DFT results

Task: estimate the r2SCAN result for Hf$_6$PtSb$_2$ [P$\bar{6}$2m].
Answer: formation energy -0.7 eV per atom

Task: estimate the rev-vdW-DF2 result for Ti$_2$TaGe [Fm$\bar{3}$m] (remark: doubtful: it includes the strain energy of another functional's geometry).
Answer: formation energy -0.2 eV per atom

Task: estimate the r2SCAN result for LaMg$_2$Ge [P4/mmm].
Answer: formation energy -0.4 eV per atom

Task: estimate the HSE06+D3 result for tarapacaite (K$_2$CrO$_4$).
Answer: formation energy -1.9 eV per atom
Experimentally, it has a formation enthalpy of -1383 kJ/mol (orthorhombic, 298 K).

Q: What does r2SCAN give for Li$_4$CuNCl$_2$ [Immm]?
A: The formation energy is -1.2 eV per atom.

Task: estimate the r2SCAN result for SnSe [Pmn2$_1$].
Answer: formation energy -0.4 eV per atom
In experiments on SnSe (Pnma), the formation enthalpy is -88.7 kJ/mol, or -0.46 eV/atom (298.15 K).

Task: estimate the r2SCAN result for PbMn4S8 [R-3m].
Answer: formation energy -0.8 eV per atom

Q: What does r2SCAN give for BaCu$_6$As$_2$ [P4/mmm]?
A: The formation energy is -0.3 eV per atom.

Q: What does r2SCAN give for TaPd$_2$Pt [I$\bar{4}$m2]?
A: The formation energy is -0.6 eV per atom.

Task: estimate the HSE06 result for BePbZnCdS$_4$ [I$\bar{4}$].
Answer: formation energy -0.8 eV per atom

Task: estimate the PET-MAD-S 1.6 (machine-learned potential) result for BeZn$_3$SSe$_3$ [P3m1].
Answer: formation energy -0.9 eV per atom

Task: estimate the r2SCAN result for Ag$_5$Au$_4$Sn [P$\bar{1}$].
Answer: formation energy -0.1 eV per atom